DFT results

Cu7 Ga8 Na1 O16 [P1] by hybrid DFT (HSE06) => calculated band gap 1.64 eV
Ce2(CN2)NCl [Cmmm], at 300 K by DFT (r2SCAN) => median speed (heat carriers along the worst direction) 1.6 km/s, median lifetime (heat carriers along the worst direction) 11 ps
Ag1 Al2 La1 Zn1 [I-4m2] by DFT (r2SCAN) => volume 20.9 Å³/atom
LiYF4 [I41/a] by DFT-PBE (remark: the highest of several in any direction) => LO phonon at Γ 550 cm⁻¹
C12H12BBrCdN8 [P4/n] by r2SCAN+rVV10 => energy above hull 166 meV/atom, cohesive energy 4.95 eV/atom, density 2.12 g/cm³
As1 Cl1 Rb4 [I41/amd] by r2SCAN+rVV10 => energy above hull 39 meV/atom, cohesive energy 2.28 eV/atom, density 2.92 g/cm³
P6422 TaSi2(0001) on I-42m Cu2ZnGeSe4(001) by r2SCAN+rVV10 with HSE06 band edges (remark: this method failed a lab check: a barrier's change between two metals on one substrate) => electron barrier 0.34 eV, hole barrier 0.46 eV
B1 Hf3 N2 [Immm] by DFT (r2SCAN) => states at Fermi level with spin-orbit coupling 0.21 per eV per atom, cohesive energy with spin-orbit coupling 7.21 eV/atom
I6 Ta1 V1 [P-31m] by r2SCAN+U+rVV10 => mean electron effective mass 3.00 m_e
Cu3SiS4 [Pmn21] by DFT (r2SCAN) => volume 17.4 Å³/atom
Ag1 Cu3 [C2/c] by DFT (r2SCAN) => resistivity times mean free path along worst axis 8.86 ×10⁻¹⁶ Ω m²
Gd1 O6 Pb2 Sb1 [C2/m], 121Sb Mössbauer resonance by DFT (r2SCAN) => isomer shift against InSb (Sb) 8.18 mm/s, quadrupole coupling (Sb) 2.53 mm/s, field gradient Vzz (Sb) -5.77 ×10²¹ V/m², field gradient's asymmetry (Sb) 0.16
Cu3 Nb1 Zn2 [P4/mmm] by DFT (r2SCAN) => electrons per atom (filled shells, Nb 4d) 4.5, band centre from the Fermi level (filled shells, Nb 4d) -2.12 eV, electrons per atom (filled shells, Cu 3d) 9.8, band centre from the Fermi level (filled shells, Cu 3d) -3.35 eV, electrons per atom (filled shells, Zn 3d) 10, band centre from the Fermi level (filled shells, Zn 3d) -7.65 eV
Co5 Ga1 La12 [C2/m] by DFT (r2SCAN) => states at the Fermi level 0.72 per eV per atom
orthorhombic LaScO3 [Pnma], Zr on La's site by hybrid DFT (HSE06) => transition level above valence band (+1/0) 5.03 eV, transition level below conduction band (+1/0) 0.82 eV, transition level above valence band (0/-1) 5.64 eV, transition level below conduction band (0/-1) 0.21 eV
Cd5 S1 Te4 [I-4], under +2.25% shear between [001] and [110] by DD-PBE0 => calculated band gap 1.21 eV
Ba1 Cd1 Mg1 Pd1 [R3m] by hybrid DFT (HSE06) (remark: without LO-TO splitting) => highest zone-center phonon frequency 241 cm-1
Ga2 Ru1 Ti2 [P4/mbm] by DFT (r2SCAN) => electrons per atom (filled shells, Ti 3d) 2.9, band centre from the Fermi level (filled shells, Ti 3d) -1.99 eV, electrons per atom (filled shells, Ru 4d) 7.3, band centre from the Fermi level (filled shells, Ru 4d) -2.51 eV, electrons per atom (filled shells, Ga 4s) 1.1, band centre from the Fermi level (filled shells, Ga 4s) -7.37 eV
C16H26Co2O4P2 [P-1] by r2SCAN+rVV10 => distance to the next valence band 0.39 eV
F3 Mg3 N1 [Pm-3m], electrons as charge carriers by HSE06 + SOC => Seebeck coefficient at 600 K (doping 1e+18 per cm³) -467 μV/K, Seebeck coefficient at 600 K (doping 1e+19 per cm³) -272 μV/K, Seebeck coefficient at 600 K (doping 1e+20 per cm³) -106 μV/K
Cu2 Ni3 [R-3m] by DFT (r2SCAN) => elastic constant (C11) 331 GPa, elastic constant (C12) 124 GPa, elastic constant (C13) 122 GPa, elastic constant (C33) 347 GPa, elastic constant (C44) 66.6 GPa, elastic constant (C14) -35.2 GPa
Au1 Ga1 Mg1 Pd1 [Pmmm] by DFT (r2SCAN) => width of hyperbolic range 0.00 eV, mean interband ε2 from 800 to 2500 nm 16
Ga5 In2 N5 Sb2 [R3m] by SevenNet-0 (machine-learned potential) (remark: without LO-TO splitting) => highest zone-center phonon frequency 628 cm-1
Ta4Mo3Fe [Pmmm] by DFT (r2SCAN) => mean field temperature 342 K